{"formula": "RhSn/CdZnTe2(110) interface", "xc": "r2SCAN with HSE06 band edges", "remark": "this method failed its lab check", "electron Schottky barrier [eV]": 0.70, "hole Schottky barrier [eV]": 0.78}